Calculated properties

At the PBEsol+DMFT level, Cu4RuTi3 [P4/mmm, tetragonal] shows an electronic heat capacity coefficient γ of 14.992 mJ/(mol K²).
According to PBEsol+DMFT, ZnIr2V [P4/mmm, tetragonal] has an electronic heat capacity coefficient γ of 8.936 mJ/(mol K²).
According to PBEsol+DMFT, Mn4CP [I422, tetragonal] has an electronic heat capacity coefficient γ of 115.38 mJ/(mol K²).
At the PBEsol+DMFT level, a (100) thin film of Ir2YP2 (~8 Å thick, indexed on the ordered crystal's axes, outermost Ir replaced by Co) shows an electronic heat capacity coefficient γ of 7.345 mJ/(mol K²).
At the PBEsol+DMFT level, NbSrS3 [Pm-3m, cubic] shows an electronic heat capacity coefficient γ of 3.925 mJ/(mol K²).
At the PBEsol+DMFT level, CuRh2 [I4/mmm, tetragonal] shows an electronic heat capacity coefficient γ of 13.428 mJ/(mol K²).
According to PBEsol+DMFT, the (100) surface of ZnAuNi2 [Pmmn, orthorhombic] (10.6-Å-thick slab) has an electronic heat capacity coefficient γ of 17.684 mJ/(mol K²).
At the PBEsol+DMFT level, V4N3 [I4/mmm, tetragonal] (in the unit cell of Nb4N3) shows an electronic heat capacity coefficient γ of 39.130 mJ/(mol K²).
According to PBEsol+DMFT, TaRuRhGa [F-43m] has an electronic heat capacity coefficient γ of 11.344 mJ/(mol K²).
At the PBEsol+DMFT level, CoIrHfSc [F-43m, cubic] shows an electronic heat capacity coefficient γ of 15.568 mJ/(mol K²).
According to PBEsol+DMFT, PdTa [P4/nmm, tetragonal] has an electronic heat capacity coefficient γ of 2.320 mJ/(mol K²).
At the PBEsol+DMFT level, IrCoGeSi3 [Cm, monoclinic] shows an electronic heat capacity coefficient γ of 4.884 mJ/(mol K²).
At the PBEsol+DMFT level, CuNb6AsP [P-6, hexagonal] (+1.2% biaxial strain parallel to (0001)) shows an electronic heat capacity coefficient γ of 22.968 mJ/(mol K²).
According to PBEsol+DMFT, Ni2Ba3O6 [I4/mmm, tetragonal] (-2.4% (100) biaxial strain, out-of-plane dimension fixed) has an electronic heat capacity coefficient γ of 58.84 mJ/(mol K²).
At the PBEsol+DMFT level, ordered Mo1.5W0.5CoNi4Cu [I4/mmm, tetragonal] shows an electronic heat capacity coefficient γ of 54.904 mJ/(mol K²).
According to PBEsol+DMFT, ZnV4C2S [P-6m2, hexagonal] has an electronic heat capacity coefficient γ of 15.352 mJ/(mol K²).
At the PBEsol+DMFT level, Pt2NbS6 [C2/m, monoclinic] shows an electronic heat capacity coefficient γ of 14.877 mJ/(mol K²).
According to PBEsol+DMFT, Co6Fe2Sc5Zr3 [C2, monoclinic] has an electronic heat capacity coefficient γ of 53.02 mJ/(mol K²).
At the PBEsol+DMFT level, Co2CuAl3 [Cmmm] shows an electronic heat capacity coefficient γ of 12.606 mJ/(mol K²).
At the PBEsol+DMFT level, PbRhY [P4/nmm, tetragonal] shows an electronic heat capacity coefficient γ of 3.681 mJ/(mol K²).
At the PBEsol+DMFT level, VS2 (vanadium disulfide) [P42/mnm, tetragonal] (shear strain of +2.25% between the [001] and [110] directions) shows an electronic heat capacity coefficient γ of 9.387 mJ/(mol K²).
According to PBEsol+DMFT, Ti2Hf2CN3 [Pmmm, orthorhombic] has an electronic heat capacity coefficient γ of 7.304 mJ/(mol K²).
At the PBEsol+DMFT level, Al5CoY [P4/mmm, tetragonal] (+2% [100] uniaxial strain) shows an electronic heat capacity coefficient γ of 4.774 mJ/(mol K²).
According to PBEsol+DMFT, the (010) surface of Al5NiRh6 [Cmmm, orthorhombic] (12.6-Å-thick slab) has an electronic heat capacity coefficient γ of 35.75 mJ/(mol K²).
At the PBEsol+DMFT level, the (100) surface of Ni8Nb [I4/mmm, tetragonal] (7.5-Å-thick slab) shows an electronic heat capacity coefficient γ of 91.26 mJ/(mol K²).
According to PBEsol+DMFT, VTa2C3 [P4/nmm, tetragonal] has an electronic heat capacity coefficient γ of 6.186 mJ/(mol K²).
At the PBEsol+DMFT level, LaYCoIn [Cmc21] shows an electronic heat capacity coefficient γ of 7.204 mJ/(mol K²).
At the PBEsol+DMFT level, W2V [C2/m, monoclinic] shows an electronic heat capacity coefficient γ of 4.107 mJ/(mol K²).
At the PBEsol+DMFT level, Co6IrGe4 [P3m1] shows an electronic heat capacity coefficient γ of 50.27 mJ/(mol K²).
According to PBEsol+DMFT, MoNb3 [Cmcm, orthorhombic] has an electronic heat capacity coefficient γ of 10.324 mJ/(mol K²). When Nb0.75Mo0.25 (alloy, bcc, Im-3m) is measured, the Sommerfeld coefficient is 4.52 mJ/(mol K²).
According to PBEsol+DMFT, RuPt [R-3m, rhombohedral] has an electronic heat capacity coefficient γ of 8.756 mJ/(mol K²).
At the PBEsol+DMFT level, Hf2NbSb [P4/mmm] shows an electronic heat capacity coefficient γ of 5.912 mJ/(mol K²).